PBEsol run on galena (PbS) (Fm-3m) finished: unit cell volume (Z = 4) = 205.4 Å³
SevenNet-l3i5 (machine-learned potential) run on Cd6SnO8 (Fm-3m) finished: cell volume (60 atoms) = 861.6 Å³